{"compound": "trigonal CaScCu2Al2", "space_group": "P-3m1, no. 164", "method": "HSE12", "bulk modulus [GPa]": 62}
{"compound": "tetragonal GeNi3Si2", "space_group": "P4mm, no. 99", "method": "MS2", "density of states within about 0.2 eV of the Fermi level [states/eV per atom]": 0.543}
{"compound": "monoclinic Y4Ni2Zn3", "space_group": "P2/m, no. 10", "method": "r2SCAN", "bulk modulus [GPa]": 67}
{"compound": "Eu2GeSe4", "space_group": "P21", "method": "r2SCAN+rVV10", "field gradient Vzz (Ge) [×10²¹ V/m²]": -1.30, "field gradient's asymmetry (Ge)": 0.31, "quadrupole coupling size (Ge) [MHz]": 6.14, "highest NQR line (Ge) [MHz]": 1.02}
{"compound": "monoclinic LiBeN", "space_group": "P2_1/c, no. 14", "method": "r2SCAN shifted to the HSE06 gap", "refractive index at long wavelengths": 1.98, "electronic permittivity": 3.94, "refractive index at 589 nm": 2.03, "birefringence at long wavelengths": 0.082, "birefringence at 589 nm": 0.090, "Abbe number": 29}
{"compound": "trigonal TaCrSiC3", "space_group": "P3m1, no. 156", "system": "using the TaMoSiC3 cell parameters", "method": "PBEsol", "lowest optical phonon at the zone centre (negative if imaginary) [cm⁻¹]": 88.05}
{"compound": "Ca4SnS5", "space_group": "I4", "method": "r2SCAN", "highest phonon frequency [cm-1]": 330, "highest longitudinal phonon frequency at gamma [cm-1]": 330, "mean phonon frequency [cm-1]": 181, "Debye temperature of the mean phonon frequency [K]": 346, "widest phonon gap [cm-1]": 0, "zero point energy [meV/atom]": 33.6}
{"compound": "(110)-oriented tetragonal Cu3SbTe4 surface", "space_group": "I-42m, no. 121", "method": "r2SCAN+rVV10", "surface energy [J/m²]": 0.43}
{"compound": "triclinic MnIn2SeS3", "space_group": "P1, no. 1", "method": "r2SCAN+rVV10", "bulk over shear modulus": 2.12, "longitudinal sound speed [km/s]": 3.66, "transverse sound speed [km/s]": 1.97, "mean sound speed [km/s]": 2.20, "Debye temperature [K]": 223, "minimum lattice thermal conductivity [W/(m K)]": 0.49}
{"compound": "In5P3As2", "space_group": "C2", "method": "HSE06", "energy of formation [eV per atom]": -0.34}
{"compound": "B2 RuAl", "space_group": "Pm-3m, no. 221", "system": "evaluated at temperature T = 300 K", "method": "r2SCAN", "median free path (heat carriers) [nm]": 220, "median speed (heat carriers) [km/s]": 3.4, "median lifetime (heat carriers) [ps]": 59}
{"compound": "LuY3O6", "space_group": "C2", "method": "r2SCAN", "remark": "signs depend on the cell's orientation", "piezoelectric strain coefficient (d34) [pC/N]": 0.5, "piezoelectric strain coefficient (d36) [pC/N]": 0.0}